First-principles data

PBEsol+D3(BJ) predicts that K2ClBr in P4/mmm has a cell volume V of 122.7 Å³ and a number of formula units Z of 1.
r2SCAN+rVV10 predicts that Cs2MgI4 in I4/mmm has a cell volume V (Z = 2) of 629.9 Å³.